Computed values

formula  space group  theory  result
hexagonal CsI  P63/mmc, No. 194  r2SCAN meta-GGA  unit-cell volume 295.0 Å³; number of atoms in the cell 4
3R-WS2  -  DFT-LDA  unit-cell volume (hexagonal axes) 154.0 Å³; number of formula units Z 3
CaRu2  Cmcm  r2SCAN meta-GGA  unit-cell volume (24 atoms) 422.6 Å³; volume per atom 17.61 Å³
Mg2Zr  I4/mmm  r2SCAN meta-GGA  unit-cell volume 133.2 Å³; number of formula units Z 2
trigonal V3Ag3O8  P-3, No. 147  DFT (PBE)  unit-cell volume (Z = 1) 192.8 Å³
tetragonal Al2CuSe4  I-4, No. 82  DFT-LDA  unit-cell volume 304.9 Å³; number of formula units Z 2; volume per atom 21.78 Å³
AlB2-type ZrB2  P6/mmm  r2SCAN meta-GGA  unit-cell volume (Z = 1) 30.87 Å³
Cd2ZnS2Te  P3m1  BEEF-vdW  unit-cell volume 166.8 Å³; number of formula units Z 1
tetragonal Ag2MgSiTe4  I-42m, No. 121  SG4  unit-cell volume (16 atoms) 484.9 Å³; volume per atom 30.31 Å³
orthorhombic Co6Pt5Mn  Cmmm, No. 65  DFT (PBEsol)  unit-cell volume 305.0 Å³; number of formula units Z 2
monoclinic ZrHf2Ca3N6  C2/m, No. 12  HSE06 hybrid DFT  unit-cell volume (Z = 2) 313.3 Å³
tetragonal Al2PtMo5  P-4m2, No. 115  DFT (PBEsol)  unit-cell volume (8 atoms) 120.1 Å³
rhombohedral IrCsSe2  R3m, No. 160  SevenNet-l3i5 (machine-learned potential)  unit-cell volume (hexagonal axes, Z = 3) 320.8 Å³; volume per atom 26.73 Å³
rhombohedral PbInTlCaBr6  R3, No. 146  HSE06 hybrid DFT  unit-cell volume (hexagonal axes) 1134 Å³; number of formula units Z 3; volume per atom 37.79 Å³
orthorhombic Pd5CaAs2  Immm, No. 71  r2SCAN meta-GGA  unit-cell volume (Z = 2) 279.8 Å³; volume per atom 17.49 Å³
tetragonal GaLiSe2  P-4m2, No. 115  BEEF-vdW  unit-cell volume 95.53 Å³; number of atoms in the cell 4
cubic In2Pd  Fm-3m, No. 225  r2SCAN+rVV10  unit-cell volume 257.4 Å³; number of formula units Z 4
monoclinic Al3AgY2  Cm, No. 8  DFT (PBEsol)  unit-cell volume (12 atoms) 249.7 Å³; volume per atom 20.81 Å³
monoclinic CdTl3Sb  P21/m, No. 11  DFT (PBEsol)  unit-cell volume 272.3 Å³; number of formula units Z 2
tetragonal Cu2YGeP  I4mm, No. 107  DFT (PBEsol)  unit-cell volume 155.5 Å³; number of formula units Z 2; volume per atom 15.55 Å³
monoclinic Ga2Ni4Y2Sr  C2/m, No. 12  MACE-MPA-0 (machine-learned potential)  unit-cell volume (Z = 2) 341.4 Å³; volume per atom 18.97 Å³
tetragonal CoSrN  P42/mmc, No. 131  r2SCAN meta-GGA  unit-cell volume (Z = 2) 101.3 Å³
triclinic TaTi3Hf3CoO16  P1, No. 1  r2SCAN+rVV10  unit-cell volume (Z = 1) 250.6 Å³
cubic SnRbCsCl6  F-43m, No. 216  r2SCAN meta-GGA  unit-cell volume (36 atoms) 1105 Å³
monoclinic AlLaN2  P21/c, No. 14  HSE06 hybrid DFT  unit-cell volume (16 atoms) 234.2 Å³; volume per atom 14.64 Å³
Ba7MnHgGe  P4/nmm  r2SCAN meta-GGA  unit-cell volume (20 atoms) 993.2 Å³
tetragonal In4Ti2Ca  I4/mmm, No. 139  PET-OMat-S (machine-learned potential)  unit-cell volume (14 atoms) 315.2 Å³; volume per atom 22.52 Å³
Ge2SiC  Cm  DFT (PBEsol)  unit-cell volume (Z = 4) 257.6 Å³
monoclinic C18H10Cl2N2O4  P21/c, No. 14  PET-OMat-S+D3(BJ) (machine-learned potential)  unit-cell volume 733.7 Å³; number of formula units Z 2; volume per atom 10.19 Å³
monoclinic Au2Pt  C2/m, No. 12  HSE06 hybrid DFT  unit-cell volume (12 atoms) 200.1 Å³
orthorhombic La2O3  Pnma, No. 62  r2SCAN meta-GGA  unit-cell volume 316.8 Å³; number of atoms in the cell 20
AuSnBi  F-43m  DFT (PBEsol)  unit-cell volume (Z = 4) 317.7 Å³; volume per atom 26.48 Å³